Calculated properties

Q: What does r²SCAN give for tetragonal Ca$_{2}$OTe (P4/nmm, #129)?
A: The wavenumber of the lowest-lying optical phonon at the Brillouin zone centre (negative if imaginary) is 61.03 1/cm, the average lattice thermal conductivity at 300 K is 5.481 W/(m·K), the κ$_{L}$ perpendicular to c at 300 K is 5.989 W/(m·K), the phonon thermal conductivity along the c-axis at 300 K is 4.463 W/(m·K) and the average lattice thermal conductivity of the isotopically pure crystal at 300 K is 5.574 W/(m·K).

Q: What does r²SCAN give for tetragonal V$_{3}$Pd$_{2}$ (I4/mmm, #139)?
A: The wavenumber of the lowest-lying optical phonon at the Brillouin zone centre (negative if imaginary) is 97.54 1/cm.

Q: What does r²SCAN give for rhombohedral HfCoNiSi$_{3}$ (R3m, #160) (biaxially strained by -0.5% in the (0001) plane)?
A: The wavenumber of the lowest-lying optical phonon at the Brillouin zone centre (negative if imaginary) is 116.9 1/cm.

Q: What does SevenNet-0 (machine-learned potential) give for L12 ZrAl3 (Pm-3m) (at 12 GPa)?
A: The wavenumber of the lowest-lying optical phonon at the Brillouin zone centre (negative if imaginary) is 207.9 1/cm.